## SrCl2(111) [Fm-3m]/CaF2(111) [Fm-3m]
r²SCAN+rVV10 results
work per unit area to separate the interface into two free surfaces: 0.331 J/m²
shortest interatomic distance across the interface: 2.45 Å
interface dipole barrier: 1.18 eV

## InS(010) [Pnnm]/CdTe(110) [F-43m]
r²SCAN+rVV10 results
work per unit area to separate the interface into two free surfaces: 0.50 J/m²
shortest interatomic distance across the interface: 2.54 Å
interface dipole barrier: 1.10 eV

## TiCoSb(110) [F-43m]/ScTaO4(110) [P2/c], lattice match 2
r²SCAN+rVV10 results
work per unit area to separate the interface into two free surfaces: 1.34 J/m²
shortest interatomic distance across the interface: 1.91 Å
interface dipole barrier: 0.661 eV

## Li(110) [Im-3m]/Lu2O3(110) [Ia-3]
r²SCAN+rVV10 results
remark: this method failed a lab check: work of separation
work per unit area to separate the interface into two free surfaces: 1.31 J/m²

## Hf3Al3C5(0001) [P63/mmc]/TiRu(111) [Pm-3m]
r²SCAN+rVV10 results
work per unit area to separate the interface into two free surfaces: 3.75 J/m²
shortest interatomic distance across the interface: 2.37 Å
CPD: -0.764 eV

## Ga2O3(100) [C2/m]/CoCr2O4(100) [Fd-3m]
r²SCAN+rVV10 results
work per unit area to separate the interface into two free surfaces: 1.21 J/m²
shortest interatomic distance across the interface: 1.94 Å
interface dipole barrier: 0.245 eV

## SrO(100) [Fm-3m]/GeSe(100) [Pnma], lattice match 2
r²SCAN+rVV10 results
work per unit area to separate the interface into two free surfaces: 0.683 J/m²
shortest interatomic distance across the interface: 1.86 Å
interface dipole barrier: -1.95 eV

## P-4m2 AlGaAs2(100) [zincblende (110)] on Fm-3m MgO(100)
r²SCAN+rVV10 results
work per unit area to separate the interface into two free surfaces: 0.56 J/m²
shortest interatomic distance across the interface: 1.89 Å
interface dipole barrier: 2.39 eV

## ScPO4(100) [I41/amd]/WSe2(0001) [P63/mmc]
r²SCAN+rVV10 results
work per unit area to separate the interface into two free surfaces: 0.333 J/m²
shortest interatomic distance across the interface: 3.09 Å
interface dipole barrier: 0.156 eV

## YPt2(100) [Fd-3m]/AgIn5Se8(001) [P-42m]
r²SCAN+rVV10 results
remark: this method failed a lab check: work of separation
work per unit area to separate the interface into two free surfaces: 1.88 J/m²

## P4/mmm MnGa(110) on Fm-3m CaO(100)
r²SCAN+rVV10 results
remark: this method failed a lab check: work of separation
work per unit area to separate the interface into two free surfaces: 0.525 J/m²

## CaS(100) [Fm-3m]/Ca4P2O(001) [I4/mmm]
r²SCAN+rVV10 results
work per unit area to separate the interface into two free surfaces: 0.521 J/m²
shortest interatomic distance across the interface: 2.92 Å
interface dipole barrier: 0.00253 eV